Na2MgPb (P63/mmc) was studied in HSE06 with spin–orbit coupling, where its intrinsic thermopower at 300 K equals 3 μV/K and its intrinsic thermopower at 900 K equals -25 μV/K.

N2S3O (#9) (under 8 GPa pressure) was studied in MACE-MPA-0+D3(BJ) (machine-learned potential) (remark: doubtful: it relaxed to a cell whose proportions differ from the given one's by over 8%; without LO-TO splitting), where its ω_max(Γ) equals 1020 cm⁻¹.

Within r2SCAN+rVV10 with HSE06 band edges, a vacancy on the Nb sublattice in Nb6LiCl19 (#51) (Wyckoff 4j, x = 0.19, y = 0.5, z = 0.28) (remark: further charges may be stable) is found to have a number of singly occupied orbitals in the 0 charge state of 1 and a number of singly occupied orbitals in the -1 charge state of 2.

Zn3CdSe4 (#215) was studied in DD-RSH-CAM with spin-orbit coupling, where its computed DD-RSH-CAM Eg(min. direct) − Eg(fundamental) equals 0.00 eV.